{"compound": "double perovskite Ba₂YMoO₆", "method": "DFT (PBEsol)", "volume [Å3/atom]": 14.5}
{"compound": "KS₂O₃", "space_group": "Cc, no. 9", "system": "F dopant on an O site (F_O), site 4a at 0.12 0.06 0.44, in the growth that favours it most", "method": "r2SCAN with HSE06 band edges", "ΔEf(q = +1) with the Fermi energy at the VBM [eV]": -0.56, "ΔEf(q = 0) with the Fermi energy at the VBM [eV]": 1.41, "ΔEf(q = -1) with the Fermi energy at the VBM [eV]": 3.98}
{"compound": "ZrSiTe", "space_group": "P4/nmm, no. 129", "method": "PBEsol+SOC", "dimensionless electron–phonon coupling (EPC) strength λ": 0.09, "Σλ_ν/λ for the three lowest phonon branches (ν = 1–3) [%]": 25, "superconducting transition temperature [K]": 0.00, "anisotropic superconducting transition temperature [K]": 0.00, "phonon-enhanced Sommerfeld coefficient [mJ/(K² mol of formula units)]": 0.71, "total density of states at EF (spin up + spin down) [per eV per atom]": 0.09}
{"compound": "GeC2N2S2", "space_group": "P-1", "system": "on the lattice of SnC2N2S2", "method": "r2SCAN meta-GGA", "calculated minimum direct energy gap [eV]": 2.382}
{"compound": "cubic BaF2", "space_group": "Fm-3m", "system": "(331) surface, ending in F over Ba, from the bulk band edges", "method": "r2SCAN meta-GGA", "surface IP [eV]": 7.36}
{"compound": "BaCr₂As₂", "space_group": "I4/mmm, no. 139", "system": "double counting: fixed, bands: r2scan, kelvin: 600", "method": "r2SCAN+DMFT at 600 K with a fixed double counting", "proportion of states on the magnetic ions at the poorer edge of the DMFT band gap, defined as 0 if the gap is absent or set by a broad band [%]": 0.00}
{"compound": "Cs₅FeO₄", "space_group": "P2₁/c, no. 14", "method": "HSE06 hybrid DFT", "largest unsigned sphere-projected magnetic moment among iron sites [Bohr magnetons]": 3.74, "largest unsigned sphere-projected magnetic moment among oxygen sites [Bohr magnetons]": 0.19}
{"compound": "BaV₂O₆", "space_group": "P3̄1m, no. 162", "system": "conduction electrons", "method": "r2SCAN+SOC", "thermoelectric power at 900 K and a carrier density of 1e+18 cm⁻³ [μV/K]": -780, "thermoelectric power at 900 K and a carrier density of 1e+19 cm⁻³ [μV/K]": -582, "thermoelectric power at 900 K and a carrier density of 1e+20 cm⁻³ [μV/K]": -383, "thermoelectric power at 900 K and a carrier density of 1e+21 cm⁻³ [μV/K]": -185}
{"compound": "Ca2Co2B2P4O16(OH)2·4H2O", "space_group": "P-1", "method": "r2SCAN+U", "Co magnetic moment [Bohr magnetons]": 2.62}
{"compound": "MgV2O2F6", "space_group": "P1", "method": "r2SCAN+U", "energy above the convex hull [meV atom⁻¹]": 102, "density [g/cc]": 2.81}
{"compound": "Nb₆CoGa", "space_group": "Pm3̄, no. 200", "method": "r2SCAN meta-GGA", "closest Nb–Nb contact distance [angstrom]": 2.50, "shortest Nb–Co distance [angstrom]": 2.85, "shortest Nb–Ga distance [angstrom]": 2.87}
{"compound": "Li₂FeF₅", "space_group": "C2/c, no. 15", "method": "G0W0@HSE06", "minimum spin-conserving direct band gap (HSE06+G0W0) [eV]": 8.05, "spin splitting of the conduction band edge (HSE06+G0W0) [eV]": 0.00, "HSE06+G0W0 band gap [eV]": 8.05, "VBM spin splitting (G0W0, HSE06 starting point) [eV]": 0.00}